Computed values

We ran DFT-r2SCAN on LaTaSi (P4/nmm) (on the lattice of LaZrSi) and found that its unscreened plasma energy averaged over polarisation directions is 2.405 eV, its in-plane Drude plasma frequency is 2.610 eV, its bare c-axis plasma frequency ω_p,c is 1.932 eV, its bulk resistivity × MFP, directional mean is 29.55 10⁻¹⁶ Ω m², its basal-plane resistivity scaling figure of merit (ρ_0λ) is 26.12 10⁻¹⁶ Ω m² and its ρλ product along [001] is 40.07 10⁻¹⁶ Ω m².